Calculations on rocksalt MgS in Fm-3m, cubic with DFT-PBEsol yield a conventional cell volume of 138.8 Å³, a number of atoms in the cell of 8 and a volume per atom of 17.35 Å³.

Calculations on Tl2Ga2S3Te in Pm, monoclinic with PET-OMat-S (machine-learned potential) (remark: doubtful: it relaxed to a cell whose proportions differ from the given one's by over 8%) yield a conventional cell volume of 222.3 Å³ and a number of atoms in the cell of 8.

Calculations on ruthenium rhodium indium antimonide (RuRhInSb4) in P21/c, monoclinic with DFT-r2SCAN yield a conventional cell volume (Z = 4) of 662.8 Å³.

Calculations on Ca2FeTaO6 in P21/c with r²SCAN+U yield a conventional cell volume of 234.0 Å³, a number of atoms in the cell of 20 and a volume per atom of 11.70 Å³.